{"compound": "rhombohedral Bi₄Se₃(0001) deposited on trigonal SiO₂(101̄0)", "method": "r2SCAN+rVV10", "shortest interatomic distance across the interface [angstrom]": 2.08}
{"compound": "fluorite-type NiSi₂(110) deposited on tetragonal InGaSb₂(100) [zincblende (110)]", "method": "r2SCAN+rVV10", "shortest interatomic distance across the interface [angstrom]": 2.60, "interface dipole Δ [eV]": 0.46}